{"compound": "tetragonal Cu2GePd", "space_group": "I-4m2, no. 119", "method": "DFT (r2SCAN)", "Cu–Ge nearest-neighbor distance [angstrom]": 2.65, "Cu–Pd nearest-neighbor distance [angstrom]": 2.65}
{"compound": "trigonal F6MoPb", "space_group": "P312, no. 149", "system": "-3% uniaxial deformation along [0001]", "method": "LAK", "max. atomic spin moment m_s [μB]": 1.701}